Calculated properties

C14 Be2V (P63/mmc) was studied in PET-OMat-S (machine-learned potential), where its conventional cell volume (Z = 4) equals 116.3 Å³.
Ni3Fe (P63/mmc) was studied in r²SCAN, where its conventional cell volume (Z = 2) equals 86.67 Å³ and its volume per atom equals 10.83 Å³.
Within GGA-PBE, Dy2Ni2Si (Fdd2) is found to have a conventional cell volume of 715.6 Å³ and a number of formula units Z of 8.
Within r²SCAN, NiMn3N4 (Pm-3m) is found to have a conventional cell volume (8 atoms) of 71.52 Å³.
In3GaAs3P (R3m) was studied in GGA-PBEsol, where its conventional cell volume (hexagonal axes) equals 627.3 Å³, its number of atoms in the cell equals 24 and its volume per atom equals 26.14 Å³.
Within Stillinger-Weber (force field), Zn2SSe (Cm) is found to have a conventional cell volume of 343.2 Å³ and a number of formula units Z of 4.
Within r2SCAN+rVV10, MgGa2Br2Cl6 (P-3) is found to have a conventional cell volume of 346.7 Å³, a number of atoms in the cell of 11 and a volume per atom of 31.52 Å³.
Ba2LaBiO6 (R-3) was studied in HSE, where its conventional cell volume (hexagonal axes, 30 atoms) equals 506.4 Å³ and its volume per atom equals 16.88 Å³.